{"compound": "NdZnSbO", "space_group": "P4/nmm", "method": "DFT (r2SCAN)", "CV,m at 50 K [J/(mol K)]": 34.4, "CV,m at 100 K [J/(mol K)]": 62.0, "CV,m at 200 K [J/(mol K)]": 83.6, "CV,m at 298 K [J/(mol K)]": 91.2, "CV,m at 600 K [J/(mol K)]": 97.6, "CV,m at 1000 K [J/(mol K)]": 98.8}
{"compound": "SrNi2(AsO4)2", "space_group": "R-3", "method": "r2SCAN+U", "CV,m at 50 K [J/(mol K)]": 44, "CV,m at 100 K [J/(mol K)]": 108, "CV,m at 200 K [J/(mol K)]": 194, "CV,m at 298 K [J/(mol K)]": 242, "CV,m at 600 K [J/(mol K)]": 296, "CV,m at 1000 K [J/(mol K)]": 313}
{"compound": "Ho2Si2O7", "space_group": "Pnma", "method": "DFT (r2SCAN)", "CV,m at 50 K [J/(mol K)]": 30, "CV,m at 100 K [J/(mol K)]": 79, "CV,m at 200 K [J/(mol K)]": 147, "CV,m at 298 K [J/(mol K)]": 188, "CV,m at 600 K [J/(mol K)]": 242, "CV,m at 1000 K [J/(mol K)]": 262}
{"compound": "EuCuO2", "space_group": "R-3m", "method": "DFT (r2SCAN)", "CV,m at 50 K [J/(mol K)]": 23.6, "CV,m at 100 K [J/(mol K)]": 46.0, "CV,m at 200 K [J/(mol K)]": 71.6, "CV,m at 298 K [J/(mol K)]": 83.6, "CV,m at 600 K [J/(mol K)]": 94.8, "CV,m at 1000 K [J/(mol K)]": 98.0}
{"compound": "CaMnO3", "space_group": "R-3", "method": "r2SCAN+U", "CV,m at 50 K [J/(mol K)]": 9.0, "CV,m at 100 K [J/(mol K)]": 31.0, "CV,m at 200 K [J/(mol K)]": 71.0, "CV,m at 298 K [J/(mol K)]": 93.0, "CV,m at 600 K [J/(mol K)]": 115.0, "CV,m at 1000 K [J/(mol K)]": 121.0}
{"compound": "BaSrPtO3", "space_group": "C2/m", "method": "DFT (r2SCAN)", "CV,m at 50 K [J/(mol K)]": 37.2, "CV,m at 100 K [J/(mol K)]": 76.8, "CV,m at 200 K [J/(mol K)]": 114.6, "CV,m at 298 K [J/(mol K)]": 129.6, "CV,m at 600 K [J/(mol K)]": 144.0, "CV,m at 1000 K [J/(mol K)]": 147.6}
{"compound": "ZrCuGeAs", "space_group": "P4/nmm", "method": "DFT (r2SCAN)", "CV,m at 50 K [J/(mol K)]": 24.8, "CV,m at 100 K [J/(mol K)]": 63.6, "CV,m at 200 K [J/(mol K)]": 88.0, "CV,m at 298 K [J/(mol K)]": 94.4, "CV,m at 600 K [J/(mol K)]": 98.4, "CV,m at 1000 K [J/(mol K)]": 99.2}
{"compound": "ZrNb2C2", "space_group": "Immm", "method": "DFT (r2SCAN)", "CV,m at 50 K [J/(mol K)]": 12.0, "CV,m at 100 K [J/(mol K)]": 40.5, "CV,m at 200 K [J/(mol K)]": 75.5, "CV,m at 298 K [J/(mol K)]": 95.0, "CV,m at 600 K [J/(mol K)]": 115.5, "CV,m at 1000 K [J/(mol K)]": 121.0}
{"compound": "AgPtSbO6", "space_group": "P-31c", "method": "DFT (r2SCAN)", "CV,m at 50 K [J/(mol K)]": 29.7, "CV,m at 100 K [J/(mol K)]": 71.1, "CV,m at 200 K [J/(mol K)]": 134.1, "CV,m at 298 K [J/(mol K)]": 170.1, "CV,m at 600 K [J/(mol K)]": 207.9, "CV,m at 1000 K [J/(mol K)]": 217.8}
{"compound": "Sr2Pt(OH)8", "space_group": "P21/c", "method": "DFT (r2SCAN)", "CV,m at 50 K [J/(mol K)]": 48, "CV,m at 100 K [J/(mol K)]": 116, "CV,m at 200 K [J/(mol K)]": 213, "CV,m at 298 K [J/(mol K)]": 272, "CV,m at 600 K [J/(mol K)]": 355, "CV,m at 1000 K [J/(mol K)]": 397}
{"compound": "4H-Ag", "space_group": "P63/mmc", "method": "DFT (r2SCAN)", "CV,m at 50 K [J/(mol K)]": 12.5, "CV,m at 100 K [J/(mol K)]": 20.4, "CV,m at 200 K [J/(mol K)]": 23.7, "CV,m at 298 K [J/(mol K)]": 24.4, "CV,m at 600 K [J/(mol K)]": 24.8, "CV,m at 1000 K [J/(mol K)]": 24.9, "lab value": "Ag (fcc, Fm-3m): heat capacity = 6.095 cal/(mol K)"}
{"compound": "Ta6Ni16Si7", "space_group": "Fm-3m", "method": "DFT (r2SCAN)", "CV,m at 50 K [J/(mol K)]": 116, "CV,m at 100 K [J/(mol K)]": 342, "CV,m at 200 K [J/(mol K)]": 566, "CV,m at 298 K [J/(mol K)]": 641, "CV,m at 600 K [J/(mol K)]": 702, "CV,m at 1000 K [J/(mol K)]": 716}
{"compound": "Rb4K2Fe2O5", "space_group": "C2/m", "method": "r2SCAN+U", "CV,m at 50 K [J/(mol K)]": 118, "CV,m at 100 K [J/(mol K)]": 205, "CV,m at 200 K [J/(mol K)]": 268, "CV,m at 298 K [J/(mol K)]": 291, "CV,m at 600 K [J/(mol K)]": 315, "CV,m at 1000 K [J/(mol K)]": 321}
{"compound": "Ga8SbAs7", "space_group": "F-43m", "method": "DFT (r2SCAN)", "CV,m at 50 K [J/(mol K)]": 110, "CV,m at 100 K [J/(mol K)]": 240, "CV,m at 200 K [J/(mol K)]": 344, "CV,m at 298 K [J/(mol K)]": 373, "CV,m at 600 K [J/(mol K)]": 392, "CV,m at 1000 K [J/(mol K)]": 397}
{"compound": "CuInO(PO4)", "space_group": "Pnma", "method": "DFT (r2SCAN)", "CV,m at 50 K [J/(mol K)]": 24.0, "CV,m at 100 K [J/(mol K)]": 60.0, "CV,m at 200 K [J/(mol K)]": 109.6, "CV,m at 298 K [J/(mol K)]": 139.2, "CV,m at 600 K [J/(mol K)]": 176.8, "CV,m at 1000 K [J/(mol K)]": 190.4}
{"compound": "TmCrTeO6", "space_group": "P-31c", "method": "r2SCAN+U", "CV,m at 50 K [J/(mol K)]": 21.6, "CV,m at 100 K [J/(mol K)]": 58.5, "CV,m at 200 K [J/(mol K)]": 122.4, "CV,m at 298 K [J/(mol K)]": 162.0, "CV,m at 600 K [J/(mol K)]": 205.2, "CV,m at 1000 K [J/(mol K)]": 216.9}
{"compound": "Ni3PtSi4", "space_group": "P21/m", "method": "DFT (r2SCAN)", "CV,m at 50 K [J/(mol K)]": 28.8, "CV,m at 100 K [J/(mol K)]": 86.4, "CV,m at 200 K [J/(mol K)]": 152.0, "CV,m at 298 K [J/(mol K)]": 175.2, "CV,m at 600 K [J/(mol K)]": 192.8, "CV,m at 1000 K [J/(mol K)]": 196.8}
{"compound": "CuGaF6", "space_group": "R-3", "method": "DFT (r2SCAN)", "CV,m at 50 K [J/(mol K)]": 20.0, "CV,m at 100 K [J/(mol K)]": 68.0, "CV,m at 200 K [J/(mol K)]": 132.8, "CV,m at 298 K [J/(mol K)]": 161.6, "CV,m at 600 K [J/(mol K)]": 188.8, "CV,m at 1000 K [J/(mol K)]": 195.2}
{"compound": "GeAsTe3", "space_group": "P2_1/m", "method": "r2SCAN+rVV10", "CV,m at 50 K [J/(mol K)]": 67.0, "CV,m at 100 K [J/(mol K)]": 103.0, "CV,m at 200 K [J/(mol K)]": 118.5, "CV,m at 298 K [J/(mol K)]": 122.0, "CV,m at 600 K [J/(mol K)]": 124.0, "CV,m at 1000 K [J/(mol K)]": 124.5}
{"compound": "InNbO4", "space_group": "P2/c", "method": "DFT (r2SCAN)", "CV,m at 50 K [J/(mol K)]": 15.0, "CV,m at 100 K [J/(mol K)]": 45.0, "CV,m at 200 K [J/(mol K)]": 89.4, "CV,m at 298 K [J/(mol K)]": 113.4, "CV,m at 600 K [J/(mol K)]": 138.0, "CV,m at 1000 K [J/(mol K)]": 145.2}
{"compound": "TlSe-type KInS2", "space_group": "I4/mcm", "method": "DFT (r2SCAN)", "CV,m at 50 K [J/(mol K)]": 33.6, "CV,m at 100 K [J/(mol K)]": 63.2, "CV,m at 200 K [J/(mol K)]": 86.4, "CV,m at 298 K [J/(mol K)]": 93.2, "CV,m at 600 K [J/(mol K)]": 98.0, "CV,m at 1000 K [J/(mol K)]": 99.2}
{"compound": "Rb2CdCl2F2", "space_group": "I4/mmm", "method": "r2SCAN+rVV10", "CV,m at 50 K [J/(mol K)]": 67.9, "CV,m at 100 K [J/(mol K)]": 122.5, "CV,m at 200 K [J/(mol K)]": 156.8, "CV,m at 298 K [J/(mol K)]": 165.9, "CV,m at 600 K [J/(mol K)]": 172.2, "CV,m at 1000 K [J/(mol K)]": 173.6}
{"compound": "ThB4O8", "space_group": "C2/c", "method": "DFT (r2SCAN)", "CV,m at 50 K [J/(mol K)]": 17, "CV,m at 100 K [J/(mol K)]": 47, "CV,m at 200 K [J/(mol K)]": 113, "CV,m at 298 K [J/(mol K)]": 169, "CV,m at 600 K [J/(mol K)]": 261, "CV,m at 1000 K [J/(mol K)]": 298}
{"compound": "Ga2TeSe2", "space_group": "Cc", "method": "r2SCAN+rVV10", "CV,m at 50 K [J/(mol K)]": 48.0, "CV,m at 100 K [J/(mol K)]": 85.5, "CV,m at 200 K [J/(mol K)]": 111.5, "CV,m at 298 K [J/(mol K)]": 118.5, "CV,m at 600 K [J/(mol K)]": 123.0, "CV,m at 1000 K [J/(mol K)]": 124.0}